Calculated properties

Ba₂YMnS₅ in Cmc2₁, orthorhombic; r2SCAN+rVV10 shifted to the HSE06 gap; calculated E_onset − Eg 0.08 eV; direct absorption edge (α = 10 μm⁻¹) 1.04 eV; direct absorption coefficient at 589 nm 10 per μm; theoretical maximum power conversion efficiency of a 0.5 μm thick solar cell from direct absorption 27.3 %
LiBaInSb₂ in I-4m2, tetragonal; r2SCAN+rVV10 shifted to the HSE06 gap; calculated E_onset − Eg 0.22 eV; direct absorption edge (α = 10 μm⁻¹) 1.63 eV; direct absorption coefficient at 589 nm 36 per μm; theoretical maximum power conversion efficiency of a 0.5 μm thick solar cell from direct absorption 10.8 %
HgIn₂SnI₄ in C2/m, monoclinic; r2SCAN+rVV10 shifted to the HSE06 gap; calculated E_onset − Eg 0.30 eV; direct absorption edge (α = 10 μm⁻¹) 2.29 eV; direct absorption coefficient at 589 nm 4.6 per μm; theoretical maximum power conversion efficiency of a 0.5 μm thick solar cell from direct absorption 22.7 %
FeMoO₄ in P2₁/c, monoclinic; r2SCAN+U shifted to the HSE06 gap; calculated E_onset − Eg 0.05 eV; direct absorption edge (α = 10 μm⁻¹) 3.16 eV; direct absorption coefficient at 589 nm 0.00 per μm; theoretical maximum power conversion efficiency of a 0.5 μm thick solar cell from direct absorption 7.5 %
SrBiNpO₆ in P-31c, trigonal; r2SCAN shifted to the HSE06 gap + spin-orbit coupling; calculated E_onset − Eg 0.00 eV; direct absorption edge (α = 10 μm⁻¹) 3.62 eV; direct absorption coefficient at 589 nm 0.00 per μm; theoretical maximum power conversion efficiency of a 0.5 μm thick solar cell from direct absorption 9.3 %
BiMg₂HfO₆ in R3, rhombohedral; r2SCAN shifted to the HSE06 gap; calculated E_onset − Eg 1.61 eV; direct absorption edge (α = 10 μm⁻¹) 2.76 eV; direct absorption coefficient at 589 nm 0.00 per μm; theoretical maximum power conversion efficiency of a 0.5 μm thick solar cell from direct absorption 3.1 %
CaCdO₂ in P4/mmm, tetragonal; r2SCAN shifted to the HSE06 gap; calculated E_onset − Eg 1.05 eV; direct absorption edge (α = 10 μm⁻¹) 3.95 eV; direct absorption coefficient at 589 nm 0.00 per μm; theoretical maximum power conversion efficiency of a 0.5 μm thick solar cell from direct absorption 3.8 %
ZnInMoO₄ in Imma, orthorhombic; r2SCAN+U shifted to the HSE06 gap; calculated E_onset − Eg 1.18 eV; direct absorption edge (α = 10 μm⁻¹) 3.92 eV; direct absorption coefficient at 589 nm 0.060 per μm; theoretical maximum power conversion efficiency of a 0.5 μm thick solar cell from direct absorption 6.2 %
Pt₂SnS₆ in C2/m, monoclinic; r2SCAN+rVV10 shifted to the HSE06 gap; calculated E_onset − Eg 0.33 eV; direct absorption edge (α = 10 μm⁻¹) 2.54 eV; direct absorption coefficient at 589 nm 0.00 per μm; theoretical maximum power conversion efficiency of a 0.5 μm thick solar cell from direct absorption 14.1 %
ilmenite-type CoMnO₃; r2SCAN+U shifted to the HSE06 gap; calculated E_onset − Eg 0.04 eV; direct absorption edge (α = 10 μm⁻¹) 2.59 eV; direct absorption coefficient at 589 nm 0.00 per μm; theoretical maximum power conversion efficiency of a 0.5 μm thick solar cell from direct absorption 15.2 %
C₁₀H₁₀AuCl₅N₂ in Ibam, orthorhombic; r2SCAN+rVV10 shifted to the HSE06 gap; calculated E_onset − Eg 0.55 eV; direct absorption edge (α = 10 μm⁻¹) 3.66 eV; direct absorption coefficient at 589 nm 0.00 per μm; theoretical maximum power conversion efficiency of a 0.5 μm thick solar cell from direct absorption 2.5 %
BiPtO3 in P21/m; r2SCAN shifted to the HSE06 gap; calculated E_onset − Eg 0.37 eV; direct absorption edge (α = 10 μm⁻¹) 2.77 eV; direct absorption coefficient at 589 nm 0.064 per μm; theoretical maximum power conversion efficiency of a 0.5 μm thick solar cell from direct absorption 13.7 %
KMgAs in P4/nmm, tetragonal; r2SCAN+rVV10 shifted to the HSE06 gap; calculated E_onset − Eg 0.09 eV; direct absorption edge (α = 10 μm⁻¹) 3.13 eV; direct absorption coefficient at 589 nm 1.0 per μm; theoretical maximum power conversion efficiency of a 0.5 μm thick solar cell from direct absorption 18.9 %
CaHgI₄ in P2/m, monoclinic; r2SCAN+rVV10 shifted to the HSE06 gap; calculated E_onset − Eg 0.30 eV; direct absorption edge (α = 10 μm⁻¹) 2.85 eV; direct absorption coefficient at 589 nm 0.00 per μm; theoretical maximum power conversion efficiency of a 0.5 μm thick solar cell from direct absorption 12.2 %
La₅Ir₂O₁₂ in C2/m, monoclinic; r2SCAN shifted to the HSE06 gap; calculated E_onset − Eg 0.06 eV; direct absorption edge (α = 10 μm⁻¹) 0.94 eV; direct absorption coefficient at 589 nm 0.32 per μm; theoretical maximum power conversion efficiency of a 0.5 μm thick solar cell from direct absorption 19.8 %
Mg₃MnSe₄ in P2/c, monoclinic; r2SCAN shifted to the HSE06 gap; calculated E_onset − Eg 0.70 eV; direct absorption edge (α = 10 μm⁻¹) 3.71 eV; direct absorption coefficient at 589 nm 0.00 per μm; theoretical maximum power conversion efficiency of a 0.5 μm thick solar cell from direct absorption 3.1 %
Ni₃V₂S₈ in Pbam, orthorhombic; r2SCAN shifted to the HSE06 gap; calculated E_onset − Eg 0.15 eV; direct absorption edge (α = 10 μm⁻¹) 1.05 eV; direct absorption coefficient at 589 nm 33 per μm; theoretical maximum power conversion efficiency of a 0.5 μm thick solar cell from direct absorption 25.2 %
YBi₂O₄I in P4/mmm, tetragonal; r2SCAN shifted to the HSE06 gap; calculated E_onset − Eg 0.53 eV; direct absorption edge (α = 10 μm⁻¹) 3.57 eV; direct absorption coefficient at 589 nm 0.00 per μm; theoretical maximum power conversion efficiency of a 0.5 μm thick solar cell from direct absorption 6.5 %
Ce2PuN4 in Pbam; r2SCAN shifted to the HSE06 gap; calculated E_onset − Eg 0.00 eV; direct absorption edge (α = 10 μm⁻¹) 1.09 eV; direct absorption coefficient at 589 nm 32 per μm; theoretical maximum power conversion efficiency of a 0.5 μm thick solar cell from direct absorption 31.9 %
Tl₂InVBr₆ in P-1, triclinic; r2SCAN+U+rVV10 shifted to the HSE06 gap; calculated E_onset − Eg 0.03 eV; direct absorption edge (α = 10 μm⁻¹) 1.75 eV; direct absorption coefficient at 589 nm 0.63 per μm; theoretical maximum power conversion efficiency of a 0.5 μm thick solar cell from direct absorption 24.9 %
Y₄N₂S₃ in C2/m, monoclinic; r2SCAN shifted to the HSE06 gap; calculated E_onset − Eg 0.93 eV; direct absorption edge (α = 10 μm⁻¹) 3.61 eV; direct absorption coefficient at 589 nm 0.00 per μm; theoretical maximum power conversion efficiency of a 0.5 μm thick solar cell from direct absorption 4.1 %
C₆H₄BCl₃N₂Se in C2/m, monoclinic; r2SCAN+rVV10 shifted to the HSE06 gap; calculated E_onset − Eg 0.05 eV; direct absorption edge (α = 10 μm⁻¹) 3.00 eV; direct absorption coefficient at 589 nm 0.00 per μm; theoretical maximum power conversion efficiency of a 0.5 μm thick solar cell from direct absorption 14.1 %
Mn₂O(PO₄) in Pnma, orthorhombic; r2SCAN+U shifted to the HSE06 gap; calculated E_onset − Eg 0.11 eV; direct absorption edge (α = 10 μm⁻¹) 2.67 eV; direct absorption coefficient at 589 nm 0.33 per μm; theoretical maximum power conversion efficiency of a 0.5 μm thick solar cell from direct absorption 17.9 %
GdAu₂O₄ in C2/c, monoclinic; r2SCAN shifted to the HSE06 gap; calculated E_onset − Eg 0.10 eV; direct absorption edge (α = 10 μm⁻¹) 2.02 eV; direct absorption coefficient at 589 nm 31 per μm; theoretical maximum power conversion efficiency of a 0.5 μm thick solar cell from direct absorption 20.0 %
Li₄Cr₃Sn₂V₃O₁₆ in P1, triclinic; r2SCAN+U shifted to the HSE06 gap; calculated E_onset − Eg 0.10 eV; direct absorption edge (α = 10 μm⁻¹) 2.44 eV; direct absorption coefficient at 589 nm 0.00 per μm; theoretical maximum power conversion efficiency of a 0.5 μm thick solar cell from direct absorption 14.9 %
Y₂Ti₂O₅Se₂ in I4/mmm, tetragonal; r2SCAN shifted to the HSE06 gap; calculated E_onset − Eg 0.80 eV; direct absorption edge (α = 10 μm⁻¹) 3.01 eV; direct absorption coefficient at 589 nm 1.3 per μm; theoretical maximum power conversion efficiency of a 0.5 μm thick solar cell from direct absorption 12.2 %
Ba₂Mo₂F₁₁ in P3₂, trigonal; r2SCAN+U shifted to the HSE06 gap; calculated E_onset − Eg 0.01 eV; direct absorption edge (α = 10 μm⁻¹) 6.13 eV; direct absorption coefficient at 589 nm 0.00 per μm; theoretical maximum power conversion efficiency of a 0.5 μm thick solar cell from direct absorption 6.8 %
Ba2ZrSeS3 in Immm; r2SCAN+rVV10 shifted to the HSE06 gap; calculated E_onset − Eg 0.21 eV; direct absorption edge (α = 10 μm⁻¹) 2.60 eV; direct absorption coefficient at 589 nm 1.2 per μm; theoretical maximum power conversion efficiency of a 0.5 μm thick solar cell from direct absorption 24.3 %
FeSnF₆ in P-1, triclinic; r2SCAN+U shifted to the HSE06 gap; calculated E_onset − Eg 1.35 eV; direct absorption edge (α = 10 μm⁻¹) 6.01 eV; direct absorption coefficient at 589 nm 0.00 per μm; theoretical maximum power conversion efficiency of a 0.5 μm thick solar cell from direct absorption 1.0 %
Nb₃SBr₄Cl₃ in P3m1, trigonal; r2SCAN+rVV10 shifted to the HSE06 gap; calculated E_onset − Eg 0.00 eV; direct absorption edge (α = 10 μm⁻¹) 1.88 eV; direct absorption coefficient at 589 nm 7.6 per μm; theoretical maximum power conversion efficiency of a 0.5 μm thick solar cell from direct absorption 27.5 %
CuCrSnSe₄ in Imma, orthorhombic; r2SCAN shifted to the HSE06 gap; calculated E_onset − Eg 0.12 eV; direct absorption edge (α = 10 μm⁻¹) 1.76 eV; direct absorption coefficient at 589 nm 23 per μm; theoretical maximum power conversion efficiency of a 0.5 μm thick solar cell from direct absorption 16.0 %
SrRuO₄F in C2/m, monoclinic; r2SCAN shifted to the HSE06 gap; calculated E_onset − Eg 0.01 eV; direct absorption edge (α = 10 μm⁻¹) 1.75 eV; direct absorption coefficient at 589 nm 0.31 per μm; theoretical maximum power conversion efficiency of a 0.5 μm thick solar cell from direct absorption 12.0 %